| formula | space group | theory | result |
|---|---|---|---|
| ZrVB4 | Pbam | r²SCAN | field gradient Vzz (Zr) -4.35 ×10²¹ V/m²; field gradient's asymmetry (Zr) 0.09; quadrupole coupling size (Zr) 18.5 MHz; highest NQR line (Zr) 5.55 MHz; field gradient Vzz (V) -3.06 ×10²¹ V/m²; field gradient's asymmetry (V) 0.50 |
| Zr3Mn3Ge2Si | P-62m | r²SCAN | field gradient Vzz (Zr) -1.84 ×10²¹ V/m²; field gradient's asymmetry (Zr) 0.36; quadrupole coupling size (Zr) 7.83 MHz; highest NQR line (Zr) 2.29 MHz; field gradient Vzz (Mn) 1.04 ×10²¹ V/m²; field gradient's asymmetry (Mn) 0.31 |
| La2RhGe2 | C2/m | r²SCAN | field gradient Vzz (Rh) 14.2 ×10²¹ V/m²; field gradient's asymmetry (Rh) 0.28 |
| K2SrZnBi2 | Pmc21 | r2SCAN+rVV10 | field gradient Vzz (Sr) 2.11 ×10²¹ V/m²; field gradient's asymmetry (Sr) 0.09; quadrupole coupling size (Sr) 15.5 MHz; highest NQR line (Sr) 2.59 MHz; field gradient Vzz (Zn) 2.06 ×10²¹ V/m²; field gradient's asymmetry (Zn) 0.85 |